Simulation summary

Within r²SCAN, Ni4IrZn3 [Pmma] is found to have a states at the Fermi level per eV per atom of its element (Ni 3d) of 0.87, a states at the Fermi level per eV per atom of its element (Ir 5d) of 1.55 and a states at the Fermi level per eV per atom of its element (Zn 3d) of 0.014.